[r2SCAN+rVV10 shifted to the HSE06 gap] LuKTe₂ [No. 166]: no(589 nm) = 2.80, index of refraction for c-polarized light (589 nm) = 2.54
[r2SCAN+rVV10] Zn₂NaCs₃Cl₈ [No. 164]: formation energy relative to the convex hull = 9 meV atom⁻¹, E_coh = 3.22 eV/atom, density = 3.26 g/cm³
[r2SCAN+SOC] Ru₂FeNb₃Ti₆ [No. 65], -3% strain applied along the [100] axis: DOS near EF (about ±0.4 eV) = 0.784 states/eV per atom
[DFT-r2SCAN] Heusler GaTaRu₂ [No. 225]: C11 = 440 GPa, C12 = 175 GPa, C44 = 140 GPa
[DFT-r2SCAN] Mg₃Sb [No. 139]: Sb-5s N(EF) per eV per Sb atom = 0.021, Sb-5p N(EF) per eV per Sb atom = 0.33
[r2SCAN+rVV10] BiLaBa₃S₆ [No. 167]: formation energy relative to the convex hull = 0.0 meV atom⁻¹, E_coh = 4.95 eV/atom, density = 5.02 g/cm³, energy of formation including the spin-orbit interaction = -2.014 eV/atom
[DFT-r2SCAN] AmYN₂ [No. 166]: 4d-projected electron count per Y site in the occupied bands = 1.4, occupied Y 4d band center relative to the Fermi level = -2.72 eV, 6d-projected electron count per Am site in the occupied bands = 1.5, occupied Am 6d band center relative to the Fermi level = -2.88 eV, 5f-projected electron count per Am site in the occupied bands = 6.3, occupied Am 5f band center relative to the Fermi level = -0.89 eV
[DFT-r2SCAN] silver(I) disulfate (Ag₂S₂O₇) [No. 12]: formation energy relative to the convex hull = 60 meV atom⁻¹, E_coh = 3.89 eV/atom, density = 4.26 g/cm³
[r2SCAN+SOC] ZnPt₄La [No. 65], substitutional aluminum impurity at the zinc site (Al_{Zn}), 1 in every 6 substituted: DOS near EF (about ±0.4 eV) = 0.416 states/eV per atom
[DFT-r2SCAN] CsC₂O₂ [No. 12]: minimum optical phonon frequency ω_min at the Γ point (imaginary modes negative) = 55.43 cm-1, average high-frequency dielectric constant = 2.650, n∞ (orientational average) = 1.628
[r2SCAN with HSE06 band edges] rubidium lanthanum tungstate (RbLaW₂O₈) [No. 12], missing tungsten atom (V_{W}), 4i site at (0.3, 0, 0.07): zero-phonon line for hole capture in charge state -3 = 2.88 eV, Franck–Condon relaxation energy on hole trapping by the -3 charge state = 1.19 eV, Eem (radiative h⁺ capture, initial charge -3) = 1.69 eV, free-to-bound emission linewidth at room temperature (hole capture in charge state -3) = 0.66 eV
[r2SCAN+U] Np₄SrO₁₂ [No. 12]: Np–O nearest-neighbor distance = 1.91 Å, Sr–O nearest-neighbor distance = 2.59 Å
[evGW0@r2SCAN] cotunnite HfO2 [Pnma], Co substituting for Hf, 12.5% Co (remark: doubtful: the cells may be in different spin or electronic states, so their differences needn't come from the stated change): calculated maximum bandgap in the neighbourhood of the Fermi energy = 1.834 eV, calculated occupied-unoccupied gap = 1.834 eV; vs measured: undoped HfO2 (phase not stated): band gap 5.9 eV
[r2SCAN+rVV10] AuMgBiTe₃ [No. 11] (remark: metallic, and in good metals electrons carry most of the heat): ratio of bulk modulus to shear modulus = 2.40, longitudinal wave velocity = 2.66 km/s, transverse speed of sound = 1.37 km/s, Debye velocity = 1.54 km/s, Debye temperature TD = 148 K, minimum lattice contribution to the thermal conductivity = 0.32 W/mK
[r2SCAN+U] Ca5Y7Al16Cr2Si2O48 [P1]: ΔHf = -3.4 eV/atom
[r2SCAN+rVV10] a-Ge₂₇Sb₃₃Te₄₀ (at.%) (remark: a learned potential made the glass; this method failed its lab check; its conductivities tend to be low): thermal conductivity at room temperature from Allen-Feldman theory = 0.154 W/mK, thermal diffusivity D at room temperature = 0.123 mm²/s